Task: estimate the PBEsol result for Cu2Ge (Fm-3m).
Answer: conventional cell volume (12 atoms) 175.1 Å³

Q: What does r2SCAN+rVV10 give for VMoS$_4$F (P1, #1)?
A: The volume of the unit cell is 1111 Å³ and the number of formula units Z is 9.

Task: estimate the r2SCAN result for Li$_2$BeGeSe$_4$ (I$\bar{4}$, #82).
Answer: unit cell volume 347.2 Å³ and number of atoms in the cell 16

Task: estimate the MACE-MPA-0 (machine-learned potential) result for Cu3Ge (Pm-3m).
Answer: volume of the unit cell 51.54 Å³ and number of atoms in the cell 4

Q: What does HSE06 give for RbCuSe (P63/mmc)?
A: The cell volume is 159.1 Å³ and the number of atoms in the cell is 6.

Q: What does MACE-MPA-0+D3(BJ) (machine-learned potential) give for Zn$_5$SSe$_4$ (R3m, #160)?
A: The cell volume (hexagonal axes) is 664.3 Å³, the number of formula units Z is 3 and the volume per atom is 22.14 Å³.

Q: What does r2SCAN give for Zr$_2$NbIn (P4/mmm, #123)?
A: The unit cell volume is 85.32 Å³, the number of atoms in the cell is 4 and the volume per atom is 21.33 Å³.

Q: What does r2SCAN give for TaW4Mo5 (P4/mmm)?
A: The unit cell volume (Z = 1) is 159.4 Å³.

Q: What does PBE give for body-centered cubic Au?
A: The unit cell volume is 36.58 Å³ and the number of atoms in the cell is 2.

Task: estimate the r2SCAN result for TmTaC$_2$ (R$\bar{3}$m, #166).
Answer: cell volume (hexagonal axes) 152.6 Å³, number of atoms in the cell 12 and volume per atom 12.72 Å³

Task: estimate the rVV10 result for Pd3Pb (Pm-3m).
Answer: unit cell volume 71.52 Å³ and number of atoms in the cell 4

Task: estimate the PET-OMat-S (machine-learned potential) result for C14 Be$_2$Fe (P6$_3$/mmc, #194).
Answer: volume of the conventional unit cell (12 atoms) 102.3 Å³

Task: estimate the rev-vdW-DF2 result for HgS (P3$_1$21, #152).
Answer: unit-cell volume (6 atoms) 128.0 Å³

Q: What does r2SCAN+U give for thortveitite-type Mn2P2O7 (C2/m)?
A: The volume of the unit cell is 253.7 Å³, the number of atoms in the cell is 22 and the volume per atom is 11.53 Å³.

Task: estimate the PBEsol result for chalcopyrite CuBS$_2$.
Answer: volume of the unit cell (Z = 4) 220.4 Å³ and volume per atom 13.78 Å³

Q: What does MEAM (force field) give for hcp Mn?
A: The unit cell volume (2 atoms) is 24.95 Å³.